Computed values

rhombohedral antimony(III) telluride in R-3m, Sn_Sb by a hydrogen-like model (on r2SCAN+rVV10's band mass) (remark: a hydrogen-like estimate) → acceptor level above the VBM 0.00 eV, ionization energy of the deepest defect level, measured from the nearer band edge 0.00 eV
cubic Hf2Ir6B in Fm-3m by r2SCAN → modulus of rigidity 162 GPa, elastic modulus 411 GPa, Poisson ratio (ν) 0.27, crystallographic density Dx 19.4 g/cm3, bulk modulus (K) 300 GPa, universal anisotropy 0.03
orthorhombic BaGaO3 in Cmcm by r2SCAN → modulus of rigidity 57 GPa, elastic modulus 145 GPa
La3Ir3O11 in Pn-3, double counting: following, kelvin: 600 by r2SCAN+DMFT at 600 K → magnetic-ion character at the poorer band edge in DMFT, set to 0 if gapless or if a wide band determines the gap 0.00 %
Ca3PdPt2 in Cmmm by r2SCAN → density of states at the Fermi energy 0.26 per eV per atom
monoclinic Na3Rh2USe6 in C2/m by r2SCAN → net magnetization 0.00 μB per atom
monoclinic Bi2MnBr8 in C2/m by r2SCAN+U+rVV10 → NN Mn–Br separation 2.68 Å, NN Bi–Br separation 2.86 Å
monoclinic In2NbVO8 in C2/m, superlattice, 2/2 stacking by PET-OMAD-S (machine-learned potential) → bulk modulus 73 GPa
HfTi2Nb in P21/m by r2SCAN → cell volume per atom 18.8 Å3/atom
rhombohedral SrRhF6 in R-3 by r2SCAN shifted to the HSE06 gap → zero-frequency electronic refractive index 1.75, high-frequency dielectric constant ε∞ 3.06, Δn(λ → ∞) 0.118, birefringence Δn at 589 nm 0.208, direct absorption onset at α = 1 μm⁻¹ 2.32 eV
monoclinic Ba6RhBi2 in P21/c by r2SCAN+rVV10 → principal EFG component Vzz at the Rh site 2.04 ×10²¹ V/m², EFG asymmetry parameter η at the Rh site 0.63, principal EFG component Vzz at the Bi site -11.7 ×10²¹ V/m², EFG asymmetry parameter η at the Bi site 0.65, magnitude of the Bi quadrupole coupling constant 119 MHz, highest pure quadrupole resonance frequency of bismuth 19.1 MHz
AlN/Ga0.875Al0.125N heterojunction grown on AlN(0001) by HSE06+SOC (remark: this method failed a lab check: barrier for holes) → ΔEv (AlN relative to Ga0.875Al0.125N) -0.768 eV
monoclinic calcium metasilicate in C2/c by r2SCAN → electron DOS mass mde 0.48 m_e, effective density of states in the conduction band at 300 K 8.2e+18 per cm³, gap to the next-higher conduction band 1.53 eV, mh* 3.4 m_e, hole DOS effective mass 3.4 m_e, valence band effective density of states Nv at 300 K 1.5e+20 per cm³
orthorhombic Mg4RhPd2 in Cmmm by r2SCAN → optical reflectivity R at 450 nm 55 %, optical reflectivity R at 550 nm 63 %, optical reflectivity R at 633 nm 66 %, optical reflectivity R at 650 nm 67 %
Y8Pd2Zn in C2/m by r2SCAN → magnitude of the Zn quadrupole coupling constant 3.35 MHz, highest pure quadrupole resonance frequency of zinc 0.906 MHz
monoclinic Ba2Ir2Al3 in C2/m by r2SCAN → ħω_p (intraband, unscreened) 3.01 eV, minimum unscreened plasma energy over polarizations 2.44 eV, lowest-energy plasmon 11.92 eV, −ε1/ε2 at 633 nm 0.17, solar absorptance αs (opaque) 46 %, visible light transmission (VLT) through a 10 nm film 38 %